[r2SCAN+rVV10] antiperovskite Ba3SnO [Pm-3m], (110) surface, ending in half a plane of Ba over BaSnO: surface energy = 0.65 J/m²
[r²SCAN] MoSi2-type Zr₂Cu, (213) facet: surface energy = 1.95 J/m²
[GGA-PBEsol] ordered CdS₀.₆Se₀.₄ [Cm], (010) facet, t_film = 8.4 Å: surface energy = 0.37 J/m²
[r²SCAN] Al₃BC₃ [P6₃/mmc], (202̄1) facet (remark: may be polar): surface energy = 1.96 J/m²
[r2SCAN+rVV10] La₂Pd₂O₇ [Fd3̄m], (110) facet (remark: may be polar): surface energy = 1.52 J/m²
[r²SCAN] Be₂SnSiP₄ [I4̄], (100) facet, t_film = 7.8 Å: surface energy = 1.26 J/m²
[r²SCAN] Rh₄Zn₃Sb [Im3̄m], (110) facet: surface energy = 1.57 J/m²
[r²SCAN] CaAlIO₆ [P312], (101̄1) facet (remark: may be polar): surface energy = 1.34 J/m²